Compound, Symmetry, Theory, Result
Sn2NiSrSi, No. 107, optB86b-vdW, volume of the conventional unit cell (Z = 2) 219.9 Å³
Fe3Co, Cmmm, PET-OMat-S (machine-learned potential), unit-cell volume 91.69 Å³; number of formula units Z 2
Cd4SSeTe2, No. 82, DFT (r2SCAN), volume of the unit cell 495.0 Å³; number of atoms in the cell 16
MnPtSbO6, C2/c, r²SCAN+U, unit cell volume 398.9 Å³; number of formula units Z 4; volume per atom 11.08 Å³